{"formula": "monoclinic Al2ZnPt8", "sg": "C2/m, no. 12", "xc": "r²SCAN", "reflectance at a wavelength of 450 nm [%]": 58, "reflectance at a wavelength of 550 nm [%]": 62, "reflectance at a wavelength of 633 nm [%]": 64, "reflectance at a wavelength of 650 nm [%]": 64}
{"formula": "monoclinic La5As4Se", "sg": "C2/m, no. 12", "xc": "r2SCAN+rVV10", "reflectance at a wavelength of 450 nm [%]": 30, "reflectance at a wavelength of 550 nm [%]": 31, "reflectance at a wavelength of 633 nm [%]": 33, "reflectance at a wavelength of 650 nm [%]": 33}
{"formula": "orthorhombic Zn5Au2La", "sg": "Immm, no. 71", "xc": "r²SCAN", "reflectance at a wavelength of 450 nm [%]": 63, "reflectance at a wavelength of 550 nm [%]": 69, "reflectance at a wavelength of 633 nm [%]": 70, "reflectance at a wavelength of 650 nm [%]": 70}
{"formula": "orthorhombic Ga3NiSr4", "sg": "Pmm2, no. 25", "xc": "r²SCAN", "reflectance at a wavelength of 450 nm [%]": 45, "reflectance at a wavelength of 550 nm [%]": 46, "reflectance at a wavelength of 633 nm [%]": 52, "reflectance at a wavelength of 650 nm [%]": 53}
{"formula": "orthorhombic Zr3N", "sg": "Cmme, no. 67", "xc": "r²SCAN", "reflectance at a wavelength of 450 nm [%]": 54, "reflectance at a wavelength of 550 nm [%]": 55, "reflectance at a wavelength of 633 nm [%]": 58, "reflectance at a wavelength of 650 nm [%]": 59}
{"formula": "monoclinic Sn2Au6Ag", "sg": "C2/m, no. 12", "xc": "r²SCAN", "reflectance at a wavelength of 450 nm [%]": 67, "reflectance at a wavelength of 550 nm [%]": 73, "reflectance at a wavelength of 633 nm [%]": 75, "reflectance at a wavelength of 650 nm [%]": 74}
{"formula": "Y3NiZn3Ge2", "sg": "P-62m", "xc": "r²SCAN", "reflectance at a wavelength of 450 nm [%]": 47, "reflectance at a wavelength of 550 nm [%]": 54, "reflectance at a wavelength of 633 nm [%]": 49, "reflectance at a wavelength of 650 nm [%]": 49}
{"formula": "cubic La4O3N", "sg": "Pm-3m, no. 221", "xc": "r²SCAN", "reflectance at a wavelength of 450 nm [%]": 9, "reflectance at a wavelength of 550 nm [%]": 42, "reflectance at a wavelength of 633 nm [%]": 73, "reflectance at a wavelength of 650 nm [%]": 77}